crystal  symmetry  system  functional  remark  polycrystalline shear wave velocity [km s⁻¹]  Debye temperature (elastic) [K]
Mg6STeSe4  C2/m, #12  -  r2SCAN  -  3.289  393.4
monoclinic Ga$_{3}$AlSr$_{2}$S$_{4}$Se$_{4}$  Pm  -  PET-OMat-S (machine-learned potential)  -  2.212  246.2
orthorhombic Sc$_{2}$Se$_{2}$Te  Immm  -  HSE06  -  2.546  280.1
orthorhombic NiLuYbBaO$_{5}$  Imm2  -  MACE-MPA-0 (machine-learned potential)  -  2.399  337.9
monoclinic Sn$_{2}$Cd$_{4}$Se$_{3}$S$_{5}$  Pm  -  PET-MAD-S 1.6 (machine-learned potential)  -  1.679  184.2
monoclinic Y$_{3}$Ca$_{3}$AsP$_{2}$S$_{3}$  Cm  -  r2SCAN  -  3.672  421.1
trigonal AlRuCo  P3m1  same cell size and shape as CoAgAl  PBEsol  -  3.093  422.0
VPt7  I4/mmm  -  PBEsol  -  2.202  300.5
monoclinic SnGe$_{3}$Si$_{9}$C  Cm  -  PET-OMat-S (machine-learned potential)  -  3.830  464.7
trigonal Ga$_{2}$Ni$_{3}$Mn  P$\bar{3}$m1  -  PBEsol  -  2.421  357.5
monoclinic ordered Zr$_{1.5}$Ti$_{0.5}$B  Cm  -  SevenNet-l3i5 (machine-learned potential)  -  2.979  393.3
tetragonal MoNb$_{3}$Ti$_{4}$N$_{4}$  I4mm  -  SevenNet-l3i5 (machine-learned potential)  doubtful: it relaxed to a cell whose proportions differ from the given one's by over 8%  3.618  515.5